First-principles data

## LiBiO$_2$(OH)$_2$ [P1, triclinic]
r²SCAN+D4 results
net magnetic moment: 0.0 μB/atom

## Y$_4$CrOS$_6$ [Pmn2$_1$, orthorhombic]
r2SCAN results
net magnetic moment: 0.0 μB/atom